{"formula": "hexagonal MgGeO2", "sg": "P6_3mc, no. 186", "xc": "rVV10", "cell volume (Z = 2) [Å³]": 113.5}